monolayer WSi<sub>2</sub>N<sub>4</sub> in contact with ZrSiTe was studied in r2SCAN+rVV10, where its work of adhesion W<sub>adh</sub> for rigid separation equals 0.283 J m⁻², its vertical separation d<sub>z</sub> at the interface equals 3.56 Å, its WF of the contact equals 4.86 eV and its vacuum level change (sheet-covered minus bare surface) equals -0.139 eV.
Within r2SCAN+rVV10, monolayer α-In<sub>2</sub>Se<sub>3</sub> (tetrahedral In down) in contact with PdBi<sub>2</sub> is found to have a work of adhesion W<sub>adh</sub> for rigid separation of 0.321 J m⁻², a vertical separation d<sub>z</sub> at the interface of 3.369 Å, a WF of the contact of 3.826 eV and a vacuum level change (sheet-covered minus bare surface) of 1.668 eV.
Within r2SCAN+rVV10, monolayer MoSe<sub>2</sub> in contact with Os(0001) is found to have a work of adhesion W<sub>adh</sub> for rigid separation of 1.366 J m⁻², a vertical separation d<sub>z</sub> at the interface of 2.463 Å, a WF of the contact of 5.456 eV and a vacuum level change (sheet-covered minus bare surface) of -0.858 eV.
Within r2SCAN+rVV10, monolayer α-In2Se3 (tetrahedral In down) on Pb(111) is found to have a work of adhesion W<sub>adh</sub> for rigid separation of 0.334 J m⁻², a vertical separation d<sub>z</sub> at the interface of 3.38 Å, a WF of the contact of 3.81 eV and a vacuum level change (sheet-covered minus bare surface) of 1.61 eV.
Within r2SCAN+rVV10, monolayer PtS<sub>2</sub> in contact with NiSi<sub>2</sub>(111) is found to have a work of adhesion W<sub>adh</sub> for rigid separation of 0.662 J m⁻², a vertical separation d<sub>z</sub> at the interface of 2.35 Å, a WF of the contact of 4.48 eV and a vacuum level change (sheet-covered minus bare surface) of 0.653 eV.
monolayer GaTe in contact with IrO<sub>2</sub>(110) was studied in r2SCAN+rVV10, where its work of adhesion W<sub>adh</sub> for rigid separation equals 0.634 J m⁻², its vertical separation d<sub>z</sub> at the interface equals 2.11 Å, its WF of the contact equals 5.99 eV and its vacuum level change (sheet-covered minus bare surface) equals -1.24 eV.
Within r2SCAN+rVV10, monolayer antimonene on Al(110) is found to have a work of adhesion W<sub>adh</sub> for rigid separation of 0.741 J m⁻², a vertical separation d<sub>z</sub> at the interface of 2.50 Å and a WF of the contact of 4.19 eV.
monolayer ZrSe2 on Ca2N was studied in r2SCAN+rVV10, where its work of adhesion W<sub>adh</sub> for rigid separation equals 1.94 J m⁻², its vertical separation d<sub>z</sub> at the interface equals 2.48 Å, its WF of the contact equals 3.58 eV and its vacuum level change (sheet-covered minus bare surface) equals 1.36 eV.
monolayer MoS<sub>2</sub> in contact with Ag(111) was studied in r2SCAN+rVV10, where its work of adhesion W<sub>adh</sub> for rigid separation equals 0.724 J m⁻², its vertical separation d<sub>z</sub> at the interface equals 2.67 Å, its WF of the contact equals 4.54 eV and its vacuum level change (sheet-covered minus bare surface) equals 0.00879 eV.
monolayer MoSSe (S side down) in contact with W(111) was studied in r2SCAN+rVV10 (remark: the sheet didn't stay whole), where its work of adhesion W<sub>adh</sub> for rigid separation equals 2.581 J m⁻², its vertical separation d<sub>z</sub> at the interface equals 1.773 Å and its WF of the contact equals 4.197 eV.
Within r2SCAN+rVV10, monolayer α-In2Se3 (octahedral In down) on V(110) (remark: the sheet didn't stay whole) is found to have a work of adhesion W<sub>adh</sub> for rigid separation of 5.62 J m⁻², a vertical separation d<sub>z</sub> at the interface of 1.87 Å, a WF of the contact of 4.95 eV and a vacuum level change (sheet-covered minus bare surface) of -0.489 eV.
monolayer arsenene on Tl(0001) was studied in r2SCAN+rVV10, where its work of adhesion W<sub>adh</sub> for rigid separation equals 0.487 J m⁻², its vertical separation d<sub>z</sub> at the interface equals 2.89 Å, its WF of the contact equals 3.67 eV and its vacuum level change (sheet-covered minus bare surface) equals 0.486 eV.
monolayer InSe in contact with Ag(100) was studied in r2SCAN+rVV10, where its work of adhesion W<sub>adh</sub> for rigid separation equals 0.590 J m⁻², its vertical separation d<sub>z</sub> at the interface equals 2.62 Å, its WF of the contact equals 4.31 eV and its vacuum level change (sheet-covered minus bare surface) equals -0.0726 eV.
monolayer h-BN in contact with Ru(10-11) was studied in r2SCAN+rVV10, where its work of adhesion W<sub>adh</sub> for rigid separation equals 0.638 J m⁻², its vertical separation d<sub>z</sub> at the interface equals 2.809 Å, its WF of the contact equals 5.064 eV and its vacuum level change (sheet-covered minus bare surface) equals -1.383 eV.
Within r2SCAN+rVV10, monolayer MoSSe (S side down) in contact with ZrTe<sub>2</sub> is found to have a work of adhesion W<sub>adh</sub> for rigid separation of 0.269 J m⁻², a vertical separation d<sub>z</sub> at the interface of 3.466 Å, a WF of the contact of 5.034 eV and a vacuum level change (sheet-covered minus bare surface) of -0.715 eV.
monolayer GeSe in contact with Ru(10-10) was studied in r2SCAN+rVV10 (remark: the sheet didn't stay whole), where its work of adhesion W<sub>adh</sub> for rigid separation equals 3.95 J m⁻², its WF of the contact equals 4.84 eV and its vacuum level change (sheet-covered minus bare surface) equals -0.792 eV.
monolayer MoSe2 on Cd(0001) was studied in r2SCAN+rVV10, where its work of adhesion W<sub>adh</sub> for rigid separation equals 0.458 J m⁻², its vertical separation d<sub>z</sub> at the interface equals 3.242 Å, its WF of the contact equals 3.849 eV and its vacuum level change (sheet-covered minus bare surface) equals 0.348 eV.
monolayer GaSe on NbC(100) was studied in r2SCAN+rVV10, where its work of adhesion W<sub>adh</sub> for rigid separation equals 0.593 J m⁻², its vertical separation d<sub>z</sub> at the interface equals 2.961 Å, its WF of the contact equals 3.712 eV and its vacuum level change (sheet-covered minus bare surface) equals 0.026 eV.
Within r2SCAN+rVV10, monolayer SnS in contact with Mo(110) (remark: the sheet didn't stay whole) is found to have a work of adhesion W<sub>adh</sub> for rigid separation of 4.405 J m⁻², a WF of the contact of 4.746 eV and a vacuum level change (sheet-covered minus bare surface) of -0.392 eV.
monolayer SnS<sub>2</sub> in contact with ZrSiTe was studied in r2SCAN+rVV10, where its work of adhesion W<sub>adh</sub> for rigid separation equals 0.248 J m⁻², its vertical separation d<sub>z</sub> at the interface equals 3.485 Å, its WF of the contact equals 4.913 eV and its vacuum level change (sheet-covered minus bare surface) equals 0.318 eV.
Within r2SCAN+rVV10, monolayer antimonene in contact with VSe<sub>2</sub> is found to have a work of adhesion W<sub>adh</sub> for rigid separation of 0.272 J m⁻², a vertical separation d<sub>z</sub> at the interface of 3.39 Å, a WF of the contact of 5.19 eV and a vacuum level change (sheet-covered minus bare surface) of -0.448 eV.
Within r2SCAN+rVV10, monolayer ZrSe2 on Rh(100) is found to have a work of adhesion W<sub>adh</sub> for rigid separation of 1.56 J m⁻², a vertical separation d<sub>z</sub> at the interface of 2.17 Å, a WF of the contact of 5.20 eV and a vacuum level change (sheet-covered minus bare surface) of -0.0804 eV.
monolayer WS<sub>2</sub> in contact with In(101) was studied in r2SCAN+rVV10, where its work of adhesion W<sub>adh</sub> for rigid separation equals 0.402 J m⁻², its vertical separation d<sub>z</sub> at the interface equals 3.26 Å, its WF of the contact equals 3.92 eV and its vacuum level change (sheet-covered minus bare surface) equals 0.238 eV.
Within r2SCAN+rVV10, monolayer WSSe (S side down) in contact with Cu(110) is found to have a work of adhesion W<sub>adh</sub> for rigid separation of 0.997 J m⁻², a vertical separation d<sub>z</sub> at the interface of 2.20 Å, a WF of the contact of 4.46 eV and a vacuum level change (sheet-covered minus bare surface) of -0.647 eV.